Calculated properties

lithium hydride (R3m) by r2SCAN+D4 -> volume of the conventional unit cell (hexagonal axes, 12 atoms) 97.02 Å³
I3SnSr2 (P-3m1) by r2SCAN+rVV10 -> volume of the conventional unit cell (Z = 2) 498.4 Å³
AuP5Sb4 (P-1) by r2SCAN+rVV10 -> volume of the conventional unit cell (Z = 8) 1931 Å³
Ga5P3Te3 (Pmm2) by hybrid DFT (HSE06) -> volume of the conventional unit cell 273.7 Å³, number of atoms in the cell 11
Ti2VNi3 (R-3m) by DFT (r2SCAN) -> volume of the conventional unit cell (hexagonal axes, 18 atoms) 232.0 Å³
Br8CaNa2Np (P2/m) by r2SCAN+rVV10 -> volume of the conventional unit cell 385.1 Å³, number of formula units Z 1
AlAsGaSb (Cc) by hybrid DFT (HSE06) -> volume of the conventional unit cell 414.0 Å³, number of formula units Z 4, volume per atom 25.87 Å³
K2RbBiBr6 (Fm-3m) by DFT-PBEsol -> volume of the conventional unit cell (40 atoms) 1718 Å³, volume per atom 42.95 Å³